DFT results

Crystal & Symmetry & Method & Remark & Total magnetic moment [μB/formula unit] \\
\hline
chalcopyrite AgGaS2 & I-42d & HSE & - & 0.00 \\
VReMoO8 & P3m1 & vdW-DF2 & another spin order may be lower & 2.00 \\
La4Ir9Si2 & P-3m1 & r2SCAN+rVV10 & - & 0.00 \\
Ba3Co(CN)3 & P6_3/m & r²SCAN & - & 0.00 \\
FeGa2Se4 & P-42m & r2SCAN+rVV10 & - & 0.00 \\
Li7ZnP & P3m1 & r²SCAN & - & 0.00 \\
VSi2O2N2 & P-3m1 & r2SCAN+rVV10 & - & 0.00 \\
stannite Cu2MnSnS4 & I-42m & BEEF-vdW & other calculations of this phase find no net moment & 4.97 \\
Heusler Co2MnSb & - & GGA-PBE & - & 6.00 \\
Cs8As2Se7 & P-1 & r2SCAN+rVV10 & - & 0.00 \\
Zr3CrMn8 & P1 & r²SCAN & - & 2.06 \\
KV4O10 & Cmcm & r2SCAN+U & - & 1.00 \\
TaV2 Laves phase & Fd-3m & r²SCAN & - & 0.00 \\
TlAuCl4 & C2/c & r2SCAN+rVV10 & - & 0.00 \\
Hf3Pd2In3 & P-62m & r²SCAN & - & 0.00 \\
Cs2Te & P-62m & r²SCAN & - & 0.00 \\